Calculated properties

## BiAuS2 in P1
r2SCAN+rVV10 results
electron mass (at 16° from a): 0.20 m_e
electron mass (at 18° from c): 0.61 m_e
electron mass (at 23° from the normal to the ac plane): 1.1 m_e